First-principles data

AuF5Zn (space group P-1, no. 2) | r²SCAN | mean Bader charge on zinc atoms 1.57 e | mean Bader charge on gold atoms 1.57 e | mean Bader charge on fluorine atoms -0.63 e
Rb2C3O3N3H (space group Cmcm, no. 63) | r²SCAN | mean Bader charge on rubidium atoms 0.89 e | mean Bader charge on carbon atoms 1.88 e | mean Bader charge on oxygen atoms -1.32 e | mean Bader charge on nitrogen atoms -1.32 e | mean Bader charge on hydrogen atoms 0.51 e
CsGeI8Mn2 (space group C2/m, no. 12) | r2SCAN+U+rVV10 | mean Bader charge on cesium atoms 0.85 e | mean Bader charge on manganese atoms 1.16 e | mean Bader charge on germanium atoms 0.82 e | mean Bader charge on iodine atoms -0.50 e
AlAs2LiO7 (space group C2, no. 5) | r²SCAN | mean Bader charge on lithium atoms 0.92 e | mean Bader charge on aluminum atoms 2.62 e | mean Bader charge on arsenic atoms 2.90 e | mean Bader charge on oxygen atoms -1.33 e
Fr2NaTlCl6 (space group Fm-3m) | r2SCAN+rVV10 | mean Bader charge on francium atoms 0.89 e | mean Bader charge on sodium atoms 0.88 e | mean Bader charge on thallium atoms 1.42 e | mean Bader charge on chlorine atoms -0.68 e
Mg2Zn15Zr2 (space group R-3m, no. 166) | r²SCAN | mean Bader charge on magnesium atoms 1.52 e | mean Bader charge on zirconium atoms 1.34 e | mean Bader charge on zinc atoms -0.38 e
TiFe6Ge (space group P4/mmm) | r²SCAN | mean Bader charge on titanium atoms 1.26 e | mean Bader charge on iron atoms -0.14 e | mean Bader charge on germanium atoms -0.43 e
Bi6LaO20P4 (space group P-1, no. 2) | r²SCAN | mean Bader charge on lanthanum atoms 2.27 e | mean Bader charge on bismuth atoms 1.95 e | mean Bader charge on phosphorus atoms 3.86 e | mean Bader charge on oxygen atoms -1.47 e
AlHf6Zr (space group Amm2, no. 38) | r²SCAN | mean Bader charge on hafnium atoms 0.09 e | mean Bader charge on zirconium atoms 0.47 e | mean Bader charge on aluminum atoms -1.03 e
AuPSe2Y4 (space group P2/m, no. 10) | r²SCAN | mean Bader charge on yttrium atoms 1.78 e | mean Bader charge on gold atoms -2.01 e | mean Bader charge on phosphorus atoms -2.04 e | mean Bader charge on selenium atoms -1.53 e
Ir5NpP2 (space group Immm, no. 71) | r²SCAN | mean Bader charge on neptunium atoms 1.75 e | mean Bader charge on iridium atoms -0.39 e | mean Bader charge on phosphorus atoms 0.09 e
Al4AuBa2Si3 (space group P-4m2, no. 115) | r²SCAN | mean Bader charge on barium atoms 1.20 e | mean Bader charge on gold atoms -2.01 e | mean Bader charge on aluminum atoms 1.41 e | mean Bader charge on silicon atoms -2.00 e
GaHf2Ru3 (space group P4/mmm, no. 123) | r²SCAN | mean Bader charge on hafnium atoms 1.59 e | mean Bader charge on ruthenium atoms -1.18 e | mean Bader charge on gallium atoms 0.37 e
Ag4Al8Y (space group I4/mmm, no. 139) | r²SCAN | mean Bader charge on yttrium atoms 1.55 e | mean Bader charge on silver atoms -1.49 e | mean Bader charge on aluminum atoms 0.55 e
Ca2YNbO6 (space group P21/c) | r²SCAN | mean Bader charge on calcium atoms 1.60 e | mean Bader charge on yttrium atoms 2.21 e | mean Bader charge on niobium atoms 2.88 e | mean Bader charge on oxygen atoms -1.38 e
Ag2Au8Zn3 (space group Cmmm, no. 65) | r²SCAN | mean Bader charge on silver atoms 0.22 e | mean Bader charge on gold atoms -0.31 e | mean Bader charge on zinc atoms 0.67 e
CH4Co2O7P2 (space group C2/c, no. 15) | r2SCAN+rVV10 | mean Bader charge on cobalt atoms 1.45 e | mean Bader charge on hydrogen atoms 0.36 e | mean Bader charge on carbon atoms -1.34 e | mean Bader charge on phosphorus atoms 3.68 e | mean Bader charge on oxygen atoms -1.48 e
Ba2CaPd (space group Pnna, no. 52) | r²SCAN | mean Bader charge on barium atoms 0.83 e | mean Bader charge on calcium atoms 0.54 e | mean Bader charge on palladium atoms -2.20 e
FeGa2Rh (space group P4/mmm, no. 123) | r²SCAN | mean Bader charge on iron atoms 0.02 e | mean Bader charge on rhodium atoms -0.70 e | mean Bader charge on gallium atoms 0.34 e
P2RuV (space group Pmc2_1, no. 26) | r²SCAN | mean Bader charge on vanadium atoms 1.18 e | mean Bader charge on ruthenium atoms 0.11 e | mean Bader charge on phosphorus atoms -0.64 e